{"formula": "MgGa5O8", "sg": "P4_332, #212", "xc": "DFT (r2SCAN)", "photon-energy span of the optically clear window above the lowest-lying plasmon mode [eV]": 4.29, "width of the photon-energy range with indefinite permittivity [eV]": 0.00, "CIELAB chroma": 12, "L*": 16, "redness (a*)": 0.00, "CIELAB b*": -12}
{"formula": "Y2Sc3S6", "sg": "C2/m, #12", "xc": "DFT (r2SCAN)", "photon-energy span of the optically clear window above the lowest-lying plasmon mode [eV]": 0.00, "width of the photon-energy range with indefinite permittivity [eV]": 0.00, "CIELAB chroma": 31, "L*": 39, "redness (a*)": 31, "CIELAB b*": 3}
{"formula": "K3W2O7", "sg": "I4/mmm, #139", "xc": "r²SCAN+rVV10", "photon-energy span of the optically clear window above the lowest-lying plasmon mode [eV]": 1.99, "width of the photon-energy range with indefinite permittivity [eV]": 0.82, "CIELAB chroma": 14, "L*": 33, "redness (a*)": -2, "CIELAB b*": -14}